First-principles data

beta-K2Te2 (P63/mmc) by r2SCAN+rVV10 => vibrational free energy at 50 K 15 meV/atom, vibrational free energy at 100 K 5 meV/atom, vibrational free energy at 200 K -28 meV/atom, vibrational free energy at 298 K -74 meV/atom, vibrational free energy at 600 K -258 meV/atom, vibrational free energy at 1000 K -562 meV/atom
YNi3Ga2 (P6/mmm) by r2SCAN meta-GGA => vibrational free energy at 50 K 31 meV/atom, vibrational free energy at 100 K 28 meV/atom, vibrational free energy at 200 K 10 meV/atom, vibrational free energy at 298 K -19 meV/atom, vibrational free energy at 600 K -151 meV/atom, vibrational free energy at 1000 K -386 meV/atom
BeSnAsP (Cc) by r2SCAN meta-GGA => vibrational free energy at 50 K 50 meV/atom, vibrational free energy at 100 K 47 meV/atom, vibrational free energy at 200 K 34 meV/atom, vibrational free energy at 298 K 12 meV/atom, vibrational free energy at 600 K -95 meV/atom, vibrational free energy at 1000 K -295 meV/atom
Er2CuB4O10 (P2_1/c, No. 14) by r2SCAN meta-GGA => vibrational free energy at 50 K 102 meV/atom, vibrational free energy at 100 K 101 meV/atom, vibrational free energy at 200 K 96 meV/atom, vibrational free energy at 298 K 86 meV/atom, vibrational free energy at 600 K 25 meV/atom, vibrational free energy at 1000 K -106 meV/atom
barium telluride (Pm-3m, No. 221) by r2SCAN+rVV10 => vibrational free energy at 50 K 12 meV/atom, vibrational free energy at 100 K 1 meV/atom, vibrational free energy at 200 K -35 meV/atom, vibrational free energy at 298 K -84 meV/atom, vibrational free energy at 600 K -277 meV/atom, vibrational free energy at 1000 K -595 meV/atom
C2H4N8O2Zn (C2/c, No. 15) by r2SCAN+rVV10 => vibrational free energy at 50 K 168 meV/atom, vibrational free energy at 100 K 167 meV/atom, vibrational free energy at 200 K 161 meV/atom, vibrational free energy at 298 K 150 meV/atom, vibrational free energy at 600 K 93 meV/atom, vibrational free energy at 1000 K -25 meV/atom
indium tellurate (P321, No. 150) by r2SCAN meta-GGA => vibrational free energy at 50 K 70 meV/atom, vibrational free energy at 100 K 69 meV/atom, vibrational free energy at 200 K 60 meV/atom, vibrational free energy at 298 K 44 meV/atom, vibrational free energy at 600 K -39 meV/atom, vibrational free energy at 1000 K -204 meV/atom
CaY4S7 (Cm, No. 8) by r2SCAN meta-GGA => vibrational free energy at 50 K 36 meV/atom, vibrational free energy at 100 K 33 meV/atom, vibrational free energy at 200 K 17 meV/atom, vibrational free energy at 298 K -10 meV/atom, vibrational free energy at 600 K -133 meV/atom, vibrational free energy at 1000 K -356 meV/atom
Ho3Mn3Ga2Si (P-62m, No. 189) by r2SCAN meta-GGA => vibrational free energy at 50 K 27 meV/atom, vibrational free energy at 100 K 23 meV/atom, vibrational free energy at 200 K 2 meV/atom, vibrational free energy at 298 K -31 meV/atom, vibrational free energy at 600 K -173 meV/atom, vibrational free energy at 1000 K -422 meV/atom
K3GeSe3 (C2/m, No. 12) by r2SCAN+rVV10 => vibrational free energy at 50 K 22 meV/atom, vibrational free energy at 100 K 15 meV/atom, vibrational free energy at 200 K -11 meV/atom, vibrational free energy at 298 K -49 meV/atom, vibrational free energy at 600 K -210 meV/atom, vibrational free energy at 1000 K -483 meV/atom
cubic indium oxide by r2SCAN meta-GGA => vibrational free energy at 50 K 61 meV/atom, vibrational free energy at 100 K 59 meV/atom, vibrational free energy at 200 K 50 meV/atom, vibrational free energy at 298 K 33 meV/atom, vibrational free energy at 600 K -58 meV/atom, vibrational free energy at 1000 K -233 meV/atom
NiSeS (P213) by r2SCAN meta-GGA => vibrational free energy at 50 K 37 meV/atom, vibrational free energy at 100 K 35 meV/atom, vibrational free energy at 200 K 20 meV/atom, vibrational free energy at 298 K -5 meV/atom, vibrational free energy at 600 K -124 meV/atom, vibrational free energy at 1000 K -340 meV/atom